Calculated properties

ScAuZn in P-6m2 by r²SCAN => R(450 nm) 51 %, R(550 nm) 48 %, R(633 nm) 56 %, R(650 nm) 57 %
Sc2Pd2GaAl3 in Cm by r²SCAN => R(450 nm) 48 %, R(550 nm) 54 %, R(633 nm) 56 %, R(650 nm) 56 %
ErRh2B2C in I4/mmm by r²SCAN => R(450 nm) 51 %, R(550 nm) 50 %, R(633 nm) 50 %, R(650 nm) 50 %
La2RhPt3Sn4 in P-4m2 by r²SCAN => R(450 nm) 39 %, R(550 nm) 51 %, R(633 nm) 51 %, R(650 nm) 51 %